{"compound": "rock salt lithium fluoride", "method": "PW91", "conventional cell volume (8 atoms) [Å³]": 66.87}